Simulation summary

With DFT (PBEsol), we obtain for Ta12IrRh3 in No. 202 a unit cell volume of 1066 Å³ and a number of atoms in the cell of 64.
Calculations on NaCe2N3 in No. 71 with DFT (r2SCAN) yield a unit-cell volume (Z = 2) of 187.2 Å³.
Calculations on Li2CoSnS4 in Pc with DFT (r2SCAN) yield a unit-cell volume of 339.4 Å³, a number of atoms in the cell of 16 and a volume per atom of 21.21 Å³.
Calculations on chalcopyrite ZnGeP2 in I-42d with PET-OMAD-S (machine-learned potential) yield a volume of the conventional unit cell of 315.2 Å³, a number of atoms in the cell of 16 and a volume per atom of 19.70 Å³.
With HSE06+D3(BJ), we obtain for GaSbSe in No. 6 a unit-cell volume (6 atoms) of 165.5 Å³.
With rev-vdW-DF2, we obtain for ScSb3Se2Te4 in No. 6 a volume of the conventional unit cell (10 atoms) of 312.9 Å³.
Calculations on SrCaIr2Si2 in P4mm with HSE12s+SOC yield a conventional cell volume of 132.1 Å³ and a number of atoms in the cell of 6.
With DFT (r2SCAN), we obtain for KW7Si6N18 in No. 12 a unit cell volume (Z = 2) of 744.3 Å³.